First-principles data

manganese copper phosphide (MnCuP) in Pnma by r²SCAN → largest spin moment within a sphere 3.81 μB, best other order less best altermagnet -65 meV per magnetic atom
lanthanum manganese indium carbide (La21Mn8In7C12) in Fm-3m by r²SCAN → largest spin moment within a sphere 2.11 μB, best other order less best altermagnet -103 meV per magnetic atom
SrV(BO3)2 in P-1 by r2SCAN+U → largest spin moment within a sphere 0.81 μB
AgMg(SO4)2 in C2/m by r²SCAN → largest spin moment within a sphere 0.46 μB
Mo4Cr2Ge3C3 in C2/c by r²SCAN → largest spin moment within a sphere 1.99 μB, best other order less best altermagnet -112 meV per magnetic atom
zinc manganese tungsten oxide (Zn2MnWO6) in P21/c by r2SCAN+U → largest spin moment within a sphere 4.12 μB, best other order less best altermagnet -2.5 meV per magnetic atom
Na2Mn2Si2O7 in P21/c by r2SCAN+U → largest spin moment within a sphere 4.10 μB, mean spin splitting in the top 1 eV of filled states 0.005 eV, mean spin splitting in the bottom 1 eV of empty states 0.019 eV, best other order less best altermagnet 0.1 meV per magnetic atom
silver zinc fluoride (AgZnF6) in P-31c by r²SCAN → largest spin moment within a sphere 0.39 μB, best other order less best altermagnet -4.9 meV per magnetic atom
SrLaCoRuO6 in Pc by r2SCAN+U → largest spin moment within a sphere 2.59 μB, best other order less best altermagnet -6.7 meV per magnetic atom
FeRh3Ir12 intermetallic in P4/mmm by r²SCAN → largest spin moment within a sphere 3.21 μB
SrMnB2O5 in Pbca by r2SCAN+U → largest spin moment within a sphere 4.26 μB, mean spin splitting in the top 1 eV of filled states 0.007 eV, mean spin splitting in the bottom 1 eV of empty states 0.007 eV, best other order less best altermagnet 0.2 meV per magnetic atom
V2Ni3Pd2 intermetallic in C2/m by r²SCAN → largest spin moment within a sphere 0.76 μB